Simulation summary

crystal & symmetry & functional & result \\
\hline
Zr2RuGa3 & P63/mmc & DFT (r2SCAN) & cell volume (12 atoms) 200.3 Å³ \\
Pt3SnS8 & No. 164 & HSE06+D3(BJ) & cell volume 217.5 Å³; number of atoms in the cell 12 \\
AlVO4H2 & No. 12 & r²SCAN+rVV10 & cell volume (Z = 2) 135.5 Å³; volume per atom 8.470 Å³ \\
YZr2H7 & I41md & DFT (r2SCAN) & cell volume (Z = 4) 371.2 Å³; volume per atom 9.280 Å³ \\
rhombohedral barium titanate & No. 160 & OFR2 & cell volume (hexagonal axes) 191.2 Å³; number of formula units Z 3 \\
Mn2MgCs3Cl9 & No. 160 & r²SCAN+U+rVV10 & cell volume (hexagonal axes, Z = 3) 1222 Å³ \\
zinc tungstate & No. 14 & DFT-PBEsol & cell volume (12 atoms) 132.9 Å³ \\
AuRh2Ti3 & No. 123 & DFT (r2SCAN) & cell volume (6 atoms) 93.18 Å³ \\